Simulation summary

r2SCAN run on hexagonal ZrPdAl (P-62m, No. 189) finished: Zr 4d PDOS per atom integrated over occupied states = 2.9, occupied Zr 4d band centre relative to EF = -2.42 eV, Pd 4d PDOS per atom integrated over occupied states = 9.2, occupied Pd 4d band centre relative to EF = -4.23 eV, Al 3p PDOS per atom integrated over occupied states = 2.4, occupied Al 3p band centre relative to EF = -2.86 eV
r2SCAN run on tetragonal BaCa4Co2N4 (P4/ncc, No. 130), evaluated at temperature T = 300 K finished: lattice thermal conductivity along the a axis = 3.3 W/(m·K), b-direction phonon thermal conductivity kph = 3.3 W/(m·K), κL along c = 5.4 W/(m·K)
r2SCAN run on ScTiAg4 (P4/mmm) finished: average DOS within approximately ±0.4 eV of the Fermi level = 0.413 states/eV per atom, DOS spin polarization near EF = 13.58 %, maximum local spin moment = 0.772 μB
r2SCAN+rVV10 run on beta-HgS (F-43m, No. 216) finished: ΔEf = -0.20 eV/atom [experiment: formation enthalpy -53.6 kJ/mol (metacinnabar, 298.15 K)]
r2SCAN run on monoclinic Ac5As2O10Cl (C2/m, No. 12) finished: Ac 6d PDOS per atom integrated over occupied states = 1.1, barycentre of the filled part of the Ac 6d band referenced to the valence band edge Ev = -2.25 eV, Ac 5f PDOS per atom integrated over occupied states = 0.4, barycentre of the filled part of the Ac 5f band referenced to the valence band edge Ev = -1.71 eV, As 4s PDOS per atom integrated over occupied states = 1.2, barycentre of the filled part of the As 4s band referenced to the valence band edge Ev = -6.81 eV
r2SCAN+rVV10 run on Cr4VTe8 (P-3m1) finished: Cr 3d PDOS per atom integrated over occupied states = 4.9, occupied Cr 3d band centre relative to EF = -2.09 eV, V 3d PDOS per atom integrated over occupied states = 3.8, occupied V 3d band centre relative to EF = -1.49 eV, Te 5s PDOS per atom integrated over occupied states = 1.8, occupied Te 5s band centre relative to EF = -11.13 eV
r2SCAN shifted to the HSE06 gap run on tetragonal Nb2Ir2InSb (I-42d, No. 122) finished: n⊥c (λ = 589 nm) = 5.76, refractive index along the c axis at 589 nm = 6.02
PBEsol run on tetragonal MnAg3 (P4/mmm, No. 123) finished: electrical resistivity due to phonon scattering at 300 K along the least resistive direction = 9.49 uOhm cm, magnitude of the mean phonon-limited current spin polarization = 0.00 %, highest spin polarisation of the phonon-limited conductivity along any direction = 0.00 %